Simulation summary

orthorhombic cesium perchlorate, p-type transport
functional: r2SCAN with spin–orbit coupling
remark: The holes are so heavy that they may hop rather than move in bands, which the calculation assumes
thermoelectric power (TEP) at 900 K with doping of 1e+18 per cubic centimetre: 933 uV/K
thermoelectric power (TEP) at 900 K with doping of 1e+19 per cubic centimetre: 735 uV/K
thermoelectric power (TEP) at 900 K with doping of 1e+20 per cubic centimetre: 536 uV/K
thermoelectric power (TEP) at 900 K with doping of 1e+21 per cubic centimetre: 337 uV/K

strontium zinc arsenide (Sr2Zn2As3) (C2/m), p-type transport
functional: HSE06 with spin–orbit coupling
thermoelectric power (TEP) at 900 K with doping of 1e+18 per cubic centimetre: 143 uV/K
thermoelectric power (TEP) at 900 K with doping of 1e+19 per cubic centimetre: 362 uV/K
thermoelectric power (TEP) at 900 K with doping of 1e+20 per cubic centimetre: 190 uV/K
thermoelectric power (TEP) at 900 K with doping of 1e+21 per cubic centimetre: 33 uV/K

α-potassium octahydrotriborate, electron transport
functional: HSE06 with spin–orbit coupling
thermoelectric power (TEP) at 900 K with doping of 1e+18 per cubic centimetre: -779 uV/K
thermoelectric power (TEP) at 900 K with doping of 1e+19 per cubic centimetre: -580 uV/K
thermoelectric power (TEP) at 900 K with doping of 1e+20 per cubic centimetre: -383 uV/K
thermoelectric power (TEP) at 900 K with doping of 1e+21 per cubic centimetre: -191 uV/K

Ba4SnF10 (I4/m), holes
functional: r2SCAN with spin–orbit coupling
remark: The holes are so heavy that they may hop rather than move in bands, which the calculation assumes
thermoelectric power (TEP) at 900 K with doping of 1e+18 per cubic centimetre: 771 uV/K
thermoelectric power (TEP) at 900 K with doping of 1e+19 per cubic centimetre: 572 uV/K
thermoelectric power (TEP) at 900 K with doping of 1e+20 per cubic centimetre: 373 uV/K
thermoelectric power (TEP) at 900 K with doping of 1e+21 per cubic centimetre: 164 uV/K

ScAlCO (P63mc), p-type transport
functional: HSE06 with spin–orbit coupling
thermoelectric power (TEP) at 900 K with doping of 1e+18 per cubic centimetre: 717 uV/K
thermoelectric power (TEP) at 900 K with doping of 1e+19 per cubic centimetre: 519 uV/K
thermoelectric power (TEP) at 900 K with doping of 1e+20 per cubic centimetre: 322 uV/K
thermoelectric power (TEP) at 900 K with doping of 1e+21 per cubic centimetre: 141 uV/K

lithium scandium pyrophosphate (P21), p-type transport
functional: r2SCAN with spin–orbit coupling
remark: The holes are so heavy that they may hop rather than move in bands, which the calculation assumes
thermoelectric power (TEP) at 900 K with doping of 1e+18 per cubic centimetre: 826 uV/K
thermoelectric power (TEP) at 900 K with doping of 1e+19 per cubic centimetre: 628 uV/K
thermoelectric power (TEP) at 900 K with doping of 1e+20 per cubic centimetre: 429 uV/K
thermoelectric power (TEP) at 900 K with doping of 1e+21 per cubic centimetre: 227 uV/K

rubidium gold telluride (RbAuTe) (Pmma), electron transport
functional: r2SCAN with spin–orbit coupling
remark: The undoped crystal's own electrons and holes change the coefficient by 10 μV/K or more up to 10¹⁸ per cm³ at 900 K, and the second set's often at heavier doping and lower temperature too. Those values hang on the gap, and on giving electrons and holes the same relaxation time. r2SCAN usually makes a gap too narrow. HSE06 gives these bands a gap of 1.40 eV
thermoelectric power (TEP) at 900 K with doping of 1e+18 per cubic centimetre: -537 uV/K
thermoelectric power (TEP) at 900 K with doping of 1e+19 per cubic centimetre: -352 uV/K
thermoelectric power (TEP) at 900 K with doping of 1e+20 per cubic centimetre: -166 uV/K

strontium metatantalate (C2/m), p-type transport
functional: r2SCAN with spin–orbit coupling
thermoelectric power (TEP) at 900 K with doping of 1e+18 per cubic centimetre: 855 uV/K
thermoelectric power (TEP) at 900 K with doping of 1e+19 per cubic centimetre: 656 uV/K
thermoelectric power (TEP) at 900 K with doping of 1e+20 per cubic centimetre: 458 uV/K
thermoelectric power (TEP) at 900 K with doping of 1e+21 per cubic centimetre: 263 uV/K

barium metaplumbate (Imma), electron transport
functional: HSE06 with spin–orbit coupling
thermoelectric power (TEP) at 900 K with doping of 1e+19 per cubic centimetre: -210 uV/K
thermoelectric power (TEP) at 900 K with doping of 1e+20 per cubic centimetre: -123 uV/K

BiOSe (I4/mmm), p-type transport
functional: r2SCAN with spin–orbit coupling
remark: The undoped crystal's own electrons and holes change the coefficient by 10 μV/K or more up to 10¹⁹ per cm³ at 600 K and up to 10²⁰ at 900 K, and the second set's often at heavier doping and lower temperature too. Those values, of which some even have their sign reversed, hang on the gap, and on giving electrons and holes the same relaxation time. r2SCAN usually makes a gap too narrow. HSE06 gives these bands a gap of 0.86 eV
thermoelectric power (TEP) at 900 K with doping of 1e+18 per cubic centimetre: -142 uV/K
thermoelectric power (TEP) at 900 K with doping of 1e+19 per cubic centimetre: -8 uV/K
thermoelectric power (TEP) at 900 K with doping of 1e+20 per cubic centimetre: 346 uV/K
thermoelectric power (TEP) at 900 K with doping of 1e+21 per cubic centimetre: 184 uV/K

SnO (Cmce), holes
functional: HSE06 with spin–orbit coupling
thermoelectric power (TEP) at 900 K with doping of 1e+18 per cubic centimetre: 746 uV/K
thermoelectric power (TEP) at 900 K with doping of 1e+19 per cubic centimetre: 548 uV/K
thermoelectric power (TEP) at 900 K with doping of 1e+20 per cubic centimetre: 352 uV/K
thermoelectric power (TEP) at 900 K with doping of 1e+21 per cubic centimetre: 172 uV/K

barium calcium tungstate (I4/m), electron transport
functional: r2SCAN with spin–orbit coupling
thermoelectric power (TEP) at 900 K with doping of 1e+18 per cubic centimetre: -746 uV/K
thermoelectric power (TEP) at 900 K with doping of 1e+19 per cubic centimetre: -547 uV/K
thermoelectric power (TEP) at 900 K with doping of 1e+20 per cubic centimetre: -350 uV/K
thermoelectric power (TEP) at 900 K with doping of 1e+21 per cubic centimetre: -164 uV/K

hafnium tin oxide (HfSnO4) (I41md), electron transport
functional: HSE06 with spin–orbit coupling
thermoelectric power (TEP) at 900 K with doping of 1e+18 per cubic centimetre: -502 uV/K
thermoelectric power (TEP) at 900 K with doping of 1e+19 per cubic centimetre: -306 uV/K
thermoelectric power (TEP) at 900 K with doping of 1e+20 per cubic centimetre: -131 uV/K

yttrium scandium nitride (Y2ScN3) (P-3m1), electron transport
functional: HSE06 with spin–orbit coupling
thermoelectric power (TEP) at 900 K with doping of 1e+18 per cubic centimetre: -567 uV/K
thermoelectric power (TEP) at 900 K with doping of 1e+19 per cubic centimetre: -393 uV/K
thermoelectric power (TEP) at 900 K with doping of 1e+20 per cubic centimetre: -204 uV/K
thermoelectric power (TEP) at 900 K with doping of 1e+21 per cubic centimetre: -67 uV/K

lithium praseodymium germanide (LiPrGe) (P-62m), p-type transport
functional: HSE06 hybrid DFT
thermoelectric power (TEP) at 900 K with doping of 1e+18 per cubic centimetre: -32 uV/K
thermoelectric power (TEP) at 900 K with doping of 1e+19 per cubic centimetre: -25 uV/K
thermoelectric power (TEP) at 900 K with doping of 1e+21 per cubic centimetre: 123 uV/K

Ba2TeO5 (C2/c), electrons
functional: HSE06 with spin–orbit coupling
thermoelectric power (TEP) at 900 K with doping of 1e+18 per cubic centimetre: -560 uV/K
thermoelectric power (TEP) at 900 K with doping of 1e+19 per cubic centimetre: -364 uV/K
thermoelectric power (TEP) at 900 K with doping of 1e+20 per cubic centimetre: -179 uV/K
thermoelectric power (TEP) at 900 K with doping of 1e+21 per cubic centimetre: -55 uV/K

Sr2Ca2BiSbO (I4mm), electrons
functional: r2SCAN with spin–orbit coupling
remark: The undoped crystal's own electrons and holes change the coefficient by 10 μV/K or more up to 10¹⁸ per cm³ at 900 K, and the second set's often at heavier doping and lower temperature too. Those values hang on the gap, and on giving electrons and holes the same relaxation time. r2SCAN usually makes a gap too narrow. HSE06 gives these bands a gap of 0.90 eV
thermoelectric power (TEP) at 900 K with doping of 1e+18 per cubic centimetre: -399 uV/K
thermoelectric power (TEP) at 900 K with doping of 1e+19 per cubic centimetre: -289 uV/K
thermoelectric power (TEP) at 900 K with doping of 1e+20 per cubic centimetre: -128 uV/K

Ag2GeTeS2 (Imm2), electron transport
functional: r2SCAN with spin–orbit coupling
remark: The undoped crystal's own electrons and holes change the coefficient by 10 μV/K or more up to 10¹⁸ per cm³ at 600 K and up to 10¹⁹ at 900 K, and the second set's often at heavier doping and lower temperature too. Those values hang on the gap, and on giving electrons and holes the same relaxation time. r2SCAN usually makes a gap too narrow. HSE06 gives these bands a gap of 0.97 eV
thermoelectric power (TEP) at 900 K with doping of 1e+18 per cubic centimetre: -220 uV/K
thermoelectric power (TEP) at 900 K with doping of 1e+19 per cubic centimetre: -321 uV/K
thermoelectric power (TEP) at 900 K with doping of 1e+20 per cubic centimetre: -215 uV/K
thermoelectric power (TEP) at 900 K with doping of 1e+21 per cubic centimetre: -71 uV/K

copper magnesium gallium selenide (CuMg2GaSe4) (I-42m), p-type transport
functional: r2SCAN with spin–orbit coupling
thermoelectric power (TEP) at 900 K with doping of 1e+18 per cubic centimetre: 820 uV/K
thermoelectric power (TEP) at 900 K with doping of 1e+19 per cubic centimetre: 627 uV/K
thermoelectric power (TEP) at 900 K with doping of 1e+20 per cubic centimetre: 430 uV/K
thermoelectric power (TEP) at 900 K with doping of 1e+21 per cubic centimetre: 238 uV/K

barium strontium silicide (BaSr3Si2) (Pmc21), electron transport
functional: r2SCAN with spin–orbit coupling
remark: The undoped crystal's own electrons and holes change the coefficient by 10 μV/K or more up to 10¹⁸ per cm³ at 600 K and up to 10¹⁹ at 900 K, and the second set's often at heavier doping and lower temperature too. Those values hang on the gap, and on giving electrons and holes the same relaxation time. r2SCAN usually makes a gap too narrow. HSE06 gives these bands a gap of 0.56 eV
thermoelectric power (TEP) at 900 K with doping of 1e+18 per cubic centimetre: -148 uV/K
thermoelectric power (TEP) at 900 K with doping of 1e+19 per cubic centimetre: -219 uV/K
thermoelectric power (TEP) at 900 K with doping of 1e+20 per cubic centimetre: -146 uV/K
thermoelectric power (TEP) at 900 K with doping of 1e+21 per cubic centimetre: -84 uV/K

barium strontium scandium oxide (BaSr2Sc2O6) (I4/mmm), electron transport
functional: r2SCAN with spin–orbit coupling
thermoelectric power (TEP) at 900 K with doping of 1e+18 per cubic centimetre: -638 uV/K
thermoelectric power (TEP) at 900 K with doping of 1e+19 per cubic centimetre: -440 uV/K
thermoelectric power (TEP) at 900 K with doping of 1e+20 per cubic centimetre: -241 uV/K
thermoelectric power (TEP) at 900 K with doping of 1e+21 per cubic centimetre: -61 uV/K

Sr2NH (R-3m), electrons
functional: HSE06 with spin–orbit coupling
thermoelectric power (TEP) at 900 K with doping of 1e+18 per cubic centimetre: -700 uV/K
thermoelectric power (TEP) at 900 K with doping of 1e+19 per cubic centimetre: -502 uV/K
thermoelectric power (TEP) at 900 K with doping of 1e+20 per cubic centimetre: -307 uV/K
thermoelectric power (TEP) at 900 K with doping of 1e+21 per cubic centimetre: -137 uV/K

CuInMo2O8 (C2/c), holes
functional: r2SCAN with spin–orbit coupling
remark: The undoped crystal's own electrons and holes change the coefficient by 10 μV/K or more up to 10¹⁹ per cm³ at 600 K and up to 10²⁰ at 900 K, and the second set's often at heavier doping and lower temperature too. Those values, of which some even have their sign reversed, hang on the gap, and on giving electrons and holes the same relaxation time. r2SCAN usually makes a gap too narrow. HSE06 gives these bands a gap of 1.18 eV
thermoelectric power (TEP) at 900 K with doping of 1e+18 per cubic centimetre: -142 uV/K
thermoelectric power (TEP) at 900 K with doping of 1e+19 per cubic centimetre: -105 uV/K
thermoelectric power (TEP) at 900 K with doping of 1e+20 per cubic centimetre: 191 uV/K
thermoelectric power (TEP) at 900 K with doping of 1e+21 per cubic centimetre: 186 uV/K

HZO (P-1), p-type transport
functional: r2SCAN with spin–orbit coupling
thermoelectric power (TEP) at 900 K with doping of 1e+18 per cubic centimetre: 792 uV/K
thermoelectric power (TEP) at 900 K with doping of 1e+19 per cubic centimetre: 594 uV/K
thermoelectric power (TEP) at 900 K with doping of 1e+20 per cubic centimetre: 396 uV/K
thermoelectric power (TEP) at 900 K with doping of 1e+21 per cubic centimetre: 199 uV/K

HfSnS3 (Pnma), holes
functional: r2SCAN with spin–orbit coupling
remark: The undoped crystal's own electrons and holes change the coefficient by 10 μV/K or more up to 10¹⁸ per cm³ at 900 K, and the second set's often at heavier doping and lower temperature too. Those values hang on the gap, and on giving electrons and holes the same relaxation time. r2SCAN usually makes a gap too narrow. HSE06 gives these bands a gap of 1.67 eV
thermoelectric power (TEP) at 900 K with doping of 1e+18 per cubic centimetre: 630 uV/K
thermoelectric power (TEP) at 900 K with doping of 1e+19 per cubic centimetre: 444 uV/K
thermoelectric power (TEP) at 900 K with doping of 1e+20 per cubic centimetre: 250 uV/K
thermoelectric power (TEP) at 900 K with doping of 1e+21 per cubic centimetre: 85 uV/K

copper gallium sulfide (CuGa5S8) (P-42m), p-type transport
functional: HSE06 with spin–orbit coupling
thermoelectric power (TEP) at 900 K with doping of 1e+18 per cubic centimetre: 776 uV/K
thermoelectric power (TEP) at 900 K with doping of 1e+19 per cubic centimetre: 577 uV/K
thermoelectric power (TEP) at 900 K with doping of 1e+20 per cubic centimetre: 379 uV/K
thermoelectric power (TEP) at 900 K with doping of 1e+21 per cubic centimetre: 180 uV/K

silver bismuth fluoride (AgBiF4) (P4/mmm), electron transport
functional: r2SCAN with spin–orbit coupling
thermoelectric power (TEP) at 900 K with doping of 1e+18 per cubic centimetre: -568 uV/K
thermoelectric power (TEP) at 900 K with doping of 1e+19 per cubic centimetre: -370 uV/K
thermoelectric power (TEP) at 900 K with doping of 1e+20 per cubic centimetre: -184 uV/K

tin monosulfide (Cmc21), p-type transport
functional: r2SCAN with spin–orbit coupling
thermoelectric power (TEP) at 900 K with doping of 1e+18 per cubic centimetre: 628 uV/K
thermoelectric power (TEP) at 900 K with doping of 1e+19 per cubic centimetre: 440 uV/K
thermoelectric power (TEP) at 900 K with doping of 1e+20 per cubic centimetre: 258 uV/K
thermoelectric power (TEP) at 900 K with doping of 1e+21 per cubic centimetre: 132 uV/K

calcium carbide (I4/mmm), electron transport
functional: HSE06 with spin–orbit coupling
thermoelectric power (TEP) at 900 K with doping of 1e+18 per cubic centimetre: -611 uV/K
thermoelectric power (TEP) at 900 K with doping of 1e+19 per cubic centimetre: -414 uV/K
thermoelectric power (TEP) at 900 K with doping of 1e+20 per cubic centimetre: -222 uV/K
thermoelectric power (TEP) at 900 K with doping of 1e+21 per cubic centimetre: -74 uV/K

Zn2Ge2As3P (C2), p-type transport
functional: HSE06 with spin–orbit coupling
thermoelectric power (TEP) at 900 K with doping of 1e+18 per cubic centimetre: 626 uV/K
thermoelectric power (TEP) at 900 K with doping of 1e+19 per cubic centimetre: 430 uV/K
thermoelectric power (TEP) at 900 K with doping of 1e+20 per cubic centimetre: 245 uV/K
thermoelectric power (TEP) at 900 K with doping of 1e+21 per cubic centimetre: 105 uV/K

CaO (Pm-3m), holes
functional: r2SCAN with spin–orbit coupling
thermoelectric power (TEP) at 900 K with doping of 1e+18 per cubic centimetre: 773 uV/K
thermoelectric power (TEP) at 900 K with doping of 1e+19 per cubic centimetre: 575 uV/K
thermoelectric power (TEP) at 900 K with doping of 1e+20 per cubic centimetre: 379 uV/K
thermoelectric power (TEP) at 900 K with doping of 1e+21 per cubic centimetre: 202 uV/K

MgAl2Te2Se2 (C2), p-type transport
functional: r2SCAN with spin–orbit coupling
thermoelectric power (TEP) at 900 K with doping of 1e+18 per cubic centimetre: 736 uV/K
thermoelectric power (TEP) at 900 K with doping of 1e+19 per cubic centimetre: 538 uV/K
thermoelectric power (TEP) at 900 K with doping of 1e+20 per cubic centimetre: 341 uV/K
thermoelectric power (TEP) at 900 K with doping of 1e+21 per cubic centimetre: 146 uV/K